Calculated properties

## C$_{16}$H$_{15}$N$_{3}$O$_{3}$S (space group P-1)
HSE06 results
calculated direct band gap: 2.84 eV
calculated E$_{gap}$ with SO coupling: 2.71 eV